Ca$_{5}$P$_{8}$ (C2/m, No. 12), p-type conduction by HSE06 with spin–orbit coupling => (PF/τ)_max (300 K) 9.4 ×10¹⁰ W/(m K² s), (PF/τ)_max (600 K) 21 ×10¹⁰ W/(m K² s), (PF/τ)_max (900 K) 30 ×10¹⁰ W/(m K² s)
ordered AlTe$_{0.5}$S$_{0.5}$ (P4/mmm, No. 123) by MACE-MPA-0 (machine-learned potential) => bulk modulus 49 GPa
Sr3Zn4Si2 (C2/m) by r2SCAN meta-GGA => DOS near E$_{F}$ (about ±0.2 eV) 0.448 states/eV per atom
TiPd9Al2 (P4/mmm) by r2SCAN meta-GGA => bare intraband plasma frequency ħω_p 3.59 eV, lowest unscreened intraband plasma energy over electric-field directions 3.01 eV, plasmonic quality factor −ε$_{1}$/ε$_{2}$ at 633 nm 0.04, opaque-surface solar absorptance α$_{sol}$ 37 %, visible light transmittance of a 10 nm film 13 %, hyperbolic bandwidth 0.00 eV
(101) Ni$_{2}$UB$_{2}$C surface (I4/mmm, No. 139), U termination above Ni by r2SCAN meta-GGA => work function φ 2.76 eV
Co$_{3}$Cr$_{2}$VTa$_{6}$ (Immm, No. 71) by optB86b-vdW => DOS near E$_{F}$ (about ±0.4 eV) 0.838 states/eV per atom, spin polarization near E$_{F}$ 19.13 %, maximum site-projected spin moment 0.855 μB
WNiLi$_{4}$O$_{6}$ (C2, No. 5) by r2SCAN+U => m$_{e}$* 2.60 m0
InAl7N8 (Cm) by r2SCAN meta-GGA => frequency of the strongest Raman-active phonon 733 cm-1, percentage of the total Raman spectral area in the strongest line 20, Raman scattering efficiency S of the strongest mode 55 ×10⁻⁹ per cm per sr, total Raman scattering efficiency 280 ×10⁻⁹ per cm per sr, average electronic dielectric constant 4.50
PtRh$_{3}$La$_{2}$P$_{4}$ (C222, No. 21), neutral vacant La site (VLa), 30-atom cell, from the pure elements by r2SCAN meta-GGA => formation enthalpy 5.14 eV
CdCu$_{2}$GeTe$_{4}$ (I$\bar{4}$2m, No. 121) by DFT (PBEsol) => G$_{VRH}$ 21.27 GPa, VRH-averaged elastic modulus E 56.30 GPa, elastic modulus C$_{11}$ 71.84 GPa, elastic modulus C$_{12}$ 45.15 GPa, elastic modulus C$_{13}$ 44.10 GPa, elastic modulus C$_{33}$ 68.81 GPa
Al$_{5}$Mg$_{12}$Ba$_{2}$ (R$\bar{3}$m, No. 166) by r2SCAN meta-GGA => elastic stiffness C11 77.2 GPa, elastic stiffness C12 20.5 GPa, elastic stiffness C13 18.0 GPa, elastic stiffness C33 90.3 GPa, elastic stiffness C44 31.7 GPa, elastic stiffness C14 -0.9 GPa
Ni$_{2}$La$_{3}$Ge$_{7}$ (Cmmm, No. 65) by r2SCAN meta-GGA => ΔH$_{f}$ -0.68 eV per atom
Sn$_{2}$CrTiO$_{8}$ (Immm, No. 71) by DFT-LDA => magnetic moment 0.17 Bohr magnetons per atom
Fe2Rh (Cmcm) by r2SCAN meta-GGA => 3d-projected electron count per Fe site in the occupied bands 6.6, band center ε_3d − E$_{F}$ of occupied Fe states -3.14 eV, 4d-projected electron count per Rh site in the occupied bands 8.4, band center ε_4d − E$_{F}$ of occupied Rh states -3.17 eV
SnTlKTe$_{2}$ (C2/m, No. 12) by r2SCAN+rVV10 => average K Bader charge 0.79 e, average Tl Bader charge 0.35 e, average Sn Bader charge 0.58 e, average Te Bader charge -0.86 e
film of Ta$_{5}$N$_{6}$(10$\bar{1}$0) (P6$_{3}$/mcm) on Rb$_{2}$PtS$_{2}$(001) (Immm) by r2SCAN+rVV10 (remark: this method failed a lab check: work of separation) => work of interfacial separation 1.26 J/m^2
AlHgCsF$_{6}$ (Imma, No. 74) by r2SCAN meta-GGA => energy spacing of the two uppermost valence bands 0.47 eV
Ru$_{3}$TaSc$_{2}$ (Cmmm, No. 65) by r2SCAN meta-GGA => elastic stiffness C44 82.0 GPa, elastic stiffness C55 77.3 GPa, elastic stiffness C66 123 GPa
film of Cu$_{2}$GeTe$_{3}$(101) (Imm2) on Ge(111) (Fd$\bar{3}$m) by r2SCAN+rVV10 => smallest cross-interface atomic separation 2.32 Å, dipole-induced potential shift at the interface -0.86 eV
CAl4Cl6O (R3m) by r2SCAN+rVV10 => theoretical E$_{g}$ 2.74 eV
Al$_{2}$Te$_{2}$ClBr (Cm, No. 8) by HSE06+BSE => binding energy E$_{bind}$ of the lowest momentum-direct exciton 0.921 eV
A15 AuTa$_{3}$, -1% biaxial strain in the (001) plane by MACE-MPA-0 (machine-learned potential) => elastic strain energy 3.406 meV/atom, average of the two in-plane principal stresses (tension taken as positive) -3.158 GPa
ZrMnAl (Cmcm), (112) surface by r2SCAN meta-GGA => specific surface energy 2.05 J/m^2
InHf$_{6}$N (R$\bar{3}$, No. 148) by r2SCAN+SOC => DOS near E$_{F}$ (about ±0.4 eV) 0.716 states/eV per atom